YPtAu2 [Pmmn, #59] was studied in DFT-r2SCAN, where its total magnetic moment equals 0.00 μB/formula unit. ZrRuCu [Cmcm, #63] was studied in DFT-r2SCAN, where its total magnetic moment equals 0.00 μB/formula unit. Within DFT-r2SCAN, Na2Ge(OH)6 [P-3, #147] is found to have a total magnetic moment of 0.00 μB/formula unit. Within DFT-r2SCAN, La2Pd [C2/m] is found to have a total magnetic moment of 0.64 μB/formula unit. Within DFT-r2SCAN, Fe4TiSnO8 [I-4m2, #119] is found to have a total magnetic moment of 0.00 μB/formula unit. Within DFT-r2SCAN, Ba2AgScO4 [P4/mmm, #123] is found to have a total magnetic moment of 0.00 μB/formula unit. NaCuPdF6 [P42nm, #102] was studied in DFT-r2SCAN, where its total magnetic moment equals 0.00 μB/formula unit. La2MnFeO6 [Fm-3m, #225] was studied in DFT-r2SCAN (remark: another spin order may be lower), where its total magnetic moment equals 7.01 μB/formula unit. Within DFT-r2SCAN, Sc3FeAl3Sn2 [P-62m, #189] is found to have a total magnetic moment of 0.00 μB/formula unit. YCuOS [P4/nmm, #129] was studied in DFT-HSE06, where its total magnetic moment equals 0.00 μB/formula unit. CeOs2Si2 [I4/mmm, #139] was studied in DFT-r2SCAN, where its total magnetic moment equals 0.98 μB/formula unit. CoPt2Ni [I-4m2, #119] was studied in WC (remark: another spin order may be lower), where its total magnetic moment equals 3.22 μB/formula unit.